Calculated properties

According to r2SCAN meta-GGA, SrTiNi2 (P4/mmm) has a reflectivity (450 nm) of 40 %, a reflectivity (550 nm) of 53 %, a reflectivity (633 nm) of 59 % and a reflectivity (650 nm) of 60 %.